First-principles data

compound  space group  theory  remark  result
Cu2ZnIn2S5  Cm  r²SCAN + spin-orbit coupling  The undoped crystal's own electrons and holes change the coefficient by 10 μV/K or more up to 10¹⁹ per cm³ at 600 K and up to 10²⁰ at 900 K, and the second set's often at heavier doping and lower temperature too. Those values, of which some even have their sign reversed, hang on the gap, and on giving electrons and holes the same relaxation time. r2SCAN usually makes a gap too narrow. HSE06 gives these bands a gap of 1.17 eV  undoped conductivity over relaxation time (300 K) 0.0048 ×10¹⁸ per Ω m s; undoped conductivity over relaxation time (600 K) 0.22 ×10¹⁸ per Ω m s; undoped conductivity over relaxation time (900 K) 0.91 ×10¹⁸ per Ω m s
AgAl₄Co₃  #229  PBEsol+SOC  -  net magnetic moment 0.14 μB/atom